{"formula": "HfF4 (hafnium tetrafluoride)", "sg": "I41/amd, No. 141", "xc": "DFT (r2SCAN)", "cell volume [Å³]": 238.0, "number of atoms in the cell": 20, "volume per atom [Å³]": 11.90}
{"formula": "Co5GaBC", "sg": "Imm2, No. 44", "xc": "MACE-MPA-0 (machine-learned potential)", "cell volume [Å³]": 153.7, "number of formula units Z": 2}
{"formula": "Sb4Se2STe3", "sg": "P1", "xc": "PBE+D3(BJ)", "cell volume [Å³]": 286.4, "number of formula units Z": 1}
{"formula": "In2GaPAs2", "sg": "P-4m2, No. 115", "xc": "PET-MAD-S 1.6+D3(BJ) (machine-learned potential)", "cell volume [Å³]": 302.1, "number of atoms in the cell": 12}
{"formula": "Cs2TlCuBr5 (cesium thallium copper bromide)", "sg": "Cmc21, No. 36", "xc": "r²SCAN+U+rVV10", "cell volume (Z = 4) [Å³]": 1294, "volume per atom [Å³]": 35.95}
{"formula": "SrYGaO4 (strontium yttrium gallium oxide)", "sg": "I4mm, No. 107", "xc": "DFT (PBE)", "cell volume (14 atoms) [Å³]": 180.7}
{"formula": "BaCu3PSe5", "sg": "P1, No. 1", "xc": "DFT (r2SCAN)", "cell volume [Å³]": 1926, "number of formula units Z": 8}
{"formula": "alpha-quartz silica", "sg": "P3221, No. 154", "xc": "BKS (force field)", "cell volume (9 atoms) [Å³]": 114.5}
{"formula": "cubic perovskite rubidium magnesium fluoride", "xc": "PBE+D4", "cell volume [Å³]": 71.05, "number of formula units Z": 1, "volume per atom [Å³]": 14.21}
{"formula": "cubic perovskite lead metastannate", "sg": "Pm-3m, No. 221", "xc": "DFT (LDA)", "cell volume [Å³]": 67.19, "number of atoms in the cell": 5}
{"formula": "V4Ru8GaSi3 (vanadium ruthenium gallium silicide)", "sg": "Pmmm, No. 47", "xc": "MACE-MPA-0 (machine-learned potential)", "cell volume (16 atoms) [Å³]": 211.0}
{"formula": "TlCu2SeS2", "sg": "Cc, No. 9", "xc": "DFT (r2SCAN)", "cell volume (24 atoms) [Å³]": 513.8, "volume per atom [Å³]": 21.41}
{"formula": "Ag2HgGeTe4", "sg": "I-4, No. 82", "xc": "hybrid DFT (HSE06)", "cell volume [Å³]": 518.8, "number of atoms in the cell": 16, "volume per atom [Å³]": 32.43}
{"formula": "LiSr2RuN4 (lithium strontium ruthenium nitride)", "sg": "P21/m, No. 11", "xc": "DFT (r2SCAN)", "cell volume (Z = 2) [Å³]": 233.8}
{"formula": "CsCl-type ruthenium aluminide", "xc": "DFT (r2SCAN)", "cell volume (Z = 1) [Å³]": 26.52}
{"formula": "NaGaSn2Br6 (sodium gallium tin bromide)", "sg": "R3, No. 146", "xc": "r²SCAN+rVV10", "cell volume (hexagonal axes, Z = 3) [Å³]": 1011}